Calculated properties

Q: What does r2SCAN+U+rVV10 give for FeTl2Br2F2 (#12)?
A: The electron mass (at 18° from [101]) is 0.36 m_e, the electron mass (along b) is 0.44 m_e and the electron mass (at 12° from [10−1]) is 0.76 m_e.

Q: What does GFN1-xTB (tight binding) give for rocksalt indium mononitride (#225) (-0.8% (110) biaxial strain)?
A: The energy relative to the unstrained cell is 1.212 meV/atom and the mean in-plane stress, positive in tension is -1.935 GPa.

Q: What does PET-OMat-S+D3(BJ) (machine-learned potential) give for BiGa2As (#115)?
A: The volume is 27 Å³/atom.

Q: What does r2SCAN+rVV10 give for C7H13Cl2Mo2NO6 (P-1)?
A: The formation energy is -0.7 eV/atom.

Q: What does r2SCAN meta-GGA give for AlAg2Ca (#166)?
A: The wavelength (dip in reflectance) is 490 nm and the reflectance (dip in reflectance) is 43 %.

Task: estimate the vdW-DF-cx result for CrFePt6 (P4/mmm) (+1.6% biaxial strain in the (110) plane).
Answer: density of states within about 0.2 eV of the Fermi level 1.241 states/eV per atom, spin polarisation near the Fermi level 33.08 % and largest spin moment on one atom 3.287 μB

Q: What does r2SCAN meta-GGA give for Lu3NiGa5 (P-62m)?
A: The plasma energy is 3.0 eV, the root mean square Fermi speed is 0.51 ×10⁶ m/s, the coupling weighted logarithmic mean phonon energy is 16 meV, the coupling weighted root mean square phonon energy is 18 meV, the lambda times mean square phonon energy is 71 meV² and the phonon energy below which half of lambda lies is 17 meV.

Task: estimate the HSE06 hybrid DFT result for Bi3O4Cl (#123) (at the lattice parameters of Bi3O4Br).
Answer: computed band gap 2.2 eV
As measured, unstrained Bi3O4Cl (phase not stated) has a band gap of 2.8 eV.

Q: What does HSE06 hybrid DFT give for ordered CuTe0.75S0.25 (#31)?
A: The computed band gap is 0.0 eV.

Task: estimate the r2SCAN meta-GGA result for Y5In4 (P63/mcm) (remark: metallic, and in good metals electrons carry most of the heat).
Answer: bulk over shear modulus 1.71, longitudinal sound speed 4.17 km/s, transverse sound speed 2.39 km/s, mean sound speed 2.65 km/s, Debye temperature 261 K and minimum lattice thermal conductivity 0.54 W/(m K)

Q: What does r2SCAN+U give for a random substitutional alloy of YTi0.75Mn0.25O3 (#62)?
A: The formation energy is -3.5 eV/atom.

Task: estimate the r2SCAN+U result for Pt3NiO6 (#65).
Answer: electron density of states mass 2.2 m_e, effective density of conduction states at 300 K 8.1e+19 per cm³, distance to the next conduction band of its spin 0.12 eV, hole mass 0.80 m_e, hole density of states mass 6.6 m_e and effective density of valence states at 300 K 4.2e+20 per cm³

Task: estimate the r2SCAN meta-GGA result for α-phosphorus(V) nitride (#15).
Answer: mean phonon frequency (P) 593 cm-1 and mean phonon frequency (N) 669 cm-1

Task: estimate the r2SCAN+rVV10 result for CaF2(111) (Fm-3m) on top of AgCl(100) (Fm-3m), fit 2.
Answer: work of separation 0.369 J/m², shortest distance across 2.68 Å and interface dipole -0.370 eV

Task: estimate the r2SCAN+rVV10 with HSE06 band edges result for the interface between In(101) and Ta2O5(111).
Answer: electron barrier 0.74 eV

Q: What does r2SCAN+U give for Mo3Zn2O8 (#186) (temperature: 600 K)?
A: The frequency below which heat is carried (50%) is 70 cm-1 and the frequency below which heat is carried (90%) is 135 cm-1.

Q: What does DFT (PBEsol) give for PdYMg (#189)?
A: The density of states within about 0.2 eV of the Fermi level is 0.780 states/eV per atom.

Task: estimate the HSE06 hybrid DFT result for the (Sb_Sn–Va_Sn) defect complex in tetragonal rutile tin(IV) oxide (remark: Sb_Sn–v_Sn(+1) can rearrange into a lower defect; the host may rearrange around Sb_Sn–v_Sn(+1); the host may rearrange around Sb_Sn–v_Sn(0); Sb_Sn–v_Sn can rearrange into a lower defect).
Answer: transition level above valence band (+1/0) 1.42 eV and transition level below conduction band (+1/0) 1.42 eV

Task: estimate the r2SCAN+U result for SrLaCuGaO5 (Cm).
Answer: energy above hull 9 meV/atom and density 5.97 g/cm³

Task: estimate the r2SCAN with HSE06 band edges result for Va_Mg in Mg3BN3 (magnesium boronitride) (#123) (site multiplicity 2, Wyckoff letter h, frac. coords 0.5 0.5 0.26) (remark: further charges may be stable).
Answer: transition level above valence band (-1/-2) 0.96 eV and transition level below conduction band (-1/-2) 0.30 eV

Task: estimate the r2SCAN meta-GGA result for a random alloy of B0.967In0.033P (P63mc).
Answer: mixing energy 63.2 meV/atom, interaction parameter 3.924 eV per shared site, density 3.12 g/cm³ and volume above Vegard's law 0.1 %

Q: What does r2SCAN+rVV10 give for C15H20ClNO3 (#2)?
A: The hole mass (at 2° from b) is 10 m_e.

Q: What does Boltzmann equation in r2SCAN give for Cu2SiSe3 (#9)?
A: The ratio of the best direction's lattice thermal conductivity to the worst's at 300 K by the Boltzmann equation in r2SCAN is 1.25, the lattice thermal conductivity in its worst direction at 300 K by the Boltzmann equation in r2SCAN is 3.07 W/(m K), the mean width of the phonons, as a share of their frequency, at 300 K by the Boltzmann equation in r2SCAN is 3.69 % and the mean lattice thermal conductivity at 300 K by the Boltzmann equation in r2SCAN is 3.46 W/(m K).

Q: What does r2SCAN meta-GGA give for GaAgZr (#189)?
A: The colour CIELAB (L*) is 79, the colour CIELAB (a*) is -1, the colour CIELAB (b*) is 0.00 and the colour CIELAB (C*) is 1.